First-principles data

Q: What does PET-OMAD-S (machine-learned potential) give for C2GeSi7 [R3m]?
A: The cell volume (hexagonal axes) is 477.6 Å³ and the number of formula units Z is 3.

Task: estimate the HSE result for chalcopyrite AlCuS2.
Answer: unit cell volume (16 atoms) 298.9 Å³

Task: estimate the r²SCAN result for MgRb2Si4 [F-43m].
Answer: unit cell volume (Z = 4) 826.8 Å³ and volume per atom 29.53 Å³

Q: What does HSE give for Cd5S2Se3 [C2]?
A: The unit cell volume (20 atoms) is 550.6 Å³.